r2SCAN predicts that Ni4Pd4Cu5 (space group I4/m) has an energy above hull of 65 meV/atom, a cohesive energy of 4.21 eV/atom, a states at Fermi level of 0.70 per eV per atom, an unenhanced Sommerfeld coefficient of 21.6 mJ/(mol K²) and a density of 10.12 g/cm³. PBEsol+DMFT predicts that NiGaSe2 (space group P-4m2) (external pressure of 6 GPa) has an electronic heat capacity coefficient γ of 25.960 mJ/(mol K²). r2SCAN gives Cu4CrSe4 (space group I-42m) an energy above hull of 89 meV/atom, a cohesive energy of 3.53 eV/atom, a states at Fermi level of 0.32 per eV per atom, an unenhanced Sommerfeld coefficient of 6.75 mJ/(mol K²) and a density of 5.91 g/cm³. PBEsol+DMFT gives Ta3WTi2C6 (space group P-3m1) (uniaxial strain ε = +0.5% along [11-20]) an electronic heat capacity coefficient γ of 12.67 mJ/(mol K²). r2SCAN predicts that Ti2AlN (space group P6_3/mmc) has a heat capacity at constant pressure at 300 K of 80.8 J/(mol K), a specific heat at 300 K of 0.592 J/(g K) and an electrons part of heat capacity of 1.2 J/(mol K). r²SCAN+rVV10 predicts that In2SiTe (space group I-42d) has a vibrational entropy (50 K) of 30.0 J/(mol K), a vibrational entropy (100 K) of 68.4 J/(mol K), a vibrational entropy (200 K) of 122.8 J/(mol K), a vibrational entropy (298 K) of 159.2 J/(mol K), a vibrational entropy (600 K) of 226.4 J/(mol K) and a vibrational entropy (1000 K) of 276.8 J/(mol K). PBEsol+DMFT predicts that ordered VS0.5Se1.5 (space group Pmn2_1) ((001) plane strained biaxially by +1.5%) has an electronic heat capacity coefficient γ of 17.469 mJ/(mol K²). PBEsol+DMFT predicts that PdCo8 (space group I4/mmm) has an electronic heat capacity coefficient γ of 163.98 mJ/(mol K²). PBEsol+DMFT at 600 K with a fixed double counting gives antiperovskite Co3CuN a magnetic ions' share of the states at the poorer edge of the gap by DMFT, taken as 0 if there is no gap or a wide band sets it of 0.00 % and an electronic heat capacity coefficient by DMFT of 105.10 mJ/(mol K²). PET-OMAD-S (machine-learned potential) predicts that Ca2PI (space group R-3m) has a lowest optical phonon at the zone centre (negative if imaginary) of 68.02 cm⁻¹, a mean linear thermal expansion coefficient at 300 K of 23.26 10⁻⁶/K, a thermal expansion coefficient across the c axis at 300 K of 10.19 10⁻⁶/K, a thermal expansion coefficient along the c axis at 300 K of 49.39 10⁻⁶/K, a mean Grüneisen parameter at 300 K of 1.695 and a heat capacity at constant pressure at 300 K of 97.80 J/(mol K). r²SCAN+rVV10 gives SrGaBi2 (space group P4/nmm) an energy above hull of 90 meV/atom, a cohesive energy of 2.99 eV/atom, a states at Fermi level of 0.31 per eV per atom, an unenhanced Sommerfeld coefficient of 2.92 mJ/(mol K²), a density of 7.89 g/cm³ and a formation energy with spin-orbit coupling of -0.457 eV/atom. PBEsol, harmonic gives IrGe (space group Pnma) (element: Ge) a ratio of the lowest phonon gap's upper edge to its lower (1 if there is no gap) by PBEsol of 1, a zero-point energy by PBEsol of 29.1 meV per atom, a vibrational entropy at 298 K by PBEsol of 71.6 J/(mol K), a mean frequency of Ge's vibrations by PBEsol of 196 cm⁻¹, a mean force constant of Ge by PBEsol of 178 N/m and a root-mean-square displacement of Ge along one axis at 0 K by PBEsol of 0.038 Å. PBEsol+DMFT gives ordered Ta0.75Nb0.25FeCoGa (space group P-43m) an electronic heat capacity coefficient γ of 23.456 mJ/(mol K²). PBEsol gives Hf4BN3 (space group Pm-3m) a lowest optical phonon at the zone centre (negative if imaginary) of 150.4 cm⁻¹, a mean linear thermal expansion coefficient at 300 K of 6.137 10⁻⁶/K, a mean Grüneisen parameter at 300 K of 1.750, a heat capacity at constant pressure at 300 K of 157.60 J/(mol K) and an entropy at 298.15 K of 168.16 J/(mol K). r2SCAN gives Ba2AuIn4Ga3 (space group P-4m2) an energy above hull of 45 meV/atom, a cohesive energy of 3.08 eV/atom, a states at Fermi level of 0.36 per eV per atom, an unenhanced Sommerfeld coefficient of 8.4 mJ/(mol K²), a density of 7.21 g/cm³ and a formation energy with spin-orbit coupling of -0.524 eV/atom. PBEsol+DMFT predicts that RhNiAg4 (space group Pmmm) has an electronic heat capacity coefficient γ of 21.618 mJ/(mol K²).